DFT-LDA run on As2 Be1 Ge2 P2 Zn1 (P1, no. 1) finished: enthalpy of mixing ΔH_mix from the Cc end members BeGePAs and ZnGePAs = 7.851 meV atom⁻¹, harmonic mean of the directional hole effective masses = 0.176 m₀